{"compound": "YbPtP", "space_group": "P-6m2", "method": "r2SCAN meta-GGA", "mean Bader charge (Yb) [e]": 1.61, "mean Bader charge (Pt) [e]": -1.00, "mean Bader charge (P) [e]": -0.61}
{"compound": "Ce1 Rb1 S3 Zn1", "space_group": "Cmcm, no. 63", "method": "r²SCAN+rVV10", "mean Bader charge (Rb) [e]": 0.83, "mean Bader charge (Ce) [e]": 1.87, "mean Bader charge (Zn) [e]": 0.84, "mean Bader charge (S) [e]": -1.18}
{"compound": "Cr1 Ni5 Rh2", "space_group": "Pbam, no. 55", "method": "r2SCAN meta-GGA", "mean Bader charge (Cr) [e]": 0.93, "mean Bader charge (Ni) [e]": 0.01, "mean Bader charge (Rh) [e]": -0.49}
{"compound": "Co1 Ir3 Si4 Zr2", "space_group": "P4̄m2, no. 115", "method": "r2SCAN meta-GGA", "mean Bader charge (Zr) [e]": 1.78, "mean Bader charge (Co) [e]": -0.36, "mean Bader charge (Ir) [e]": -2.64, "mean Bader charge (Si) [e]": 1.18}
{"compound": "In3 Sc10 Te3", "space_group": "P6̄2m, no. 189", "method": "r2SCAN meta-GGA", "mean Bader charge (Sc) [e]": 1.24, "mean Bader charge (In) [e]": -2.29, "mean Bader charge (Te) [e]": -1.85}
{"compound": "Cu1 Ga3 La2 Ni4", "space_group": "P4̄m2, no. 115", "method": "r2SCAN meta-GGA", "mean Bader charge (La) [e]": 1.52, "mean Bader charge (Ni) [e]": -0.57, "mean Bader charge (Cu) [e]": -0.27, "mean Bader charge (Ga) [e]": -0.16}
{"compound": "As2 Ni4 Y1", "space_group": "R3̄m, no. 166", "method": "r2SCAN meta-GGA", "mean Bader charge (Y) [e]": 1.73, "mean Bader charge (Ni) [e]": -0.04, "mean Bader charge (As) [e]": -0.79}
{"compound": "Pd3 Sb4 Sr2 Y1", "space_group": "P4̄m2, no. 115", "method": "r²SCAN+rVV10", "mean Bader charge (Sr) [e]": 1.43, "mean Bader charge (Y) [e]": 1.64, "mean Bader charge (Pd) [e]": -0.76, "mean Bader charge (Sb) [e]": -0.56}